{"compound": "ordered Sn0.125Si0.875C", "space_group": "P3m1, No. 156", "method": "GFN1-xTB (tight binding)", "volume of the conventional unit cell [Å³]": 184.4, "number of atoms in the cell": 16}